DFT results

Sr in Al30Ga6N36 by HSE06 level and multiphonon plus radiative capture, with detailed balance => DLTS peak temperature T<sub>m</sub> 761 K